- Ga3SbS4 (I4/mmm): MACE-MPA-0 (machine-learned potential) volume of the unit cell (16 atoms) 337.2 Å³
- Ga2AlBP4 (P3m1): DFT (PBEsol) volume of the unit cell 144.0 Å³, number of atoms in the cell 8, volume per atom 18.00 Å³
- Rb2Cd2F4BrCl (I4mm): DFT-LDA volume of the unit cell (20 atoms) 437.5 Å³
- Sn3SSe5 (R3): PBE+D3(BJ) volume of the unit cell (hexagonal axes) 677.2 Å³, number of formula units Z 3
- CaTlInCl4 (Cm): DFT-LDA (remark: doubtful: it relaxed to a cell whose proportions differ from the given one's by over 8%) volume of the unit cell (Z = 2) 361.2 Å³, volume per atom 25.80 Å³
- Sr2CoIn3 (P63/mmc): DFT (r2SCAN) volume of the unit cell 315.0 Å³, number of formula units Z 2
- TiFeCo4Si2 (R-3m): DFT (r2SCAN) volume of the unit cell (hexagonal axes, Z = 3) 271.9 Å³, volume per atom 11.33 Å³
- PbSnSSe (R3m): DFT (PBEsol) volume of the unit cell (hexagonal axes) 310.9 Å³, number of formula units Z 3